BaSn3Pd (I4mm); PBEsol; volume of the unit cell (Z = 2): 264.5 Å³; volume per atom: 26.45 Å³
KCuFe(PO$_4$)$_2$ (P2$_1$/c); r2SCAN+U; volume of the unit cell: 647.9 Å³; number of formula units Z: 4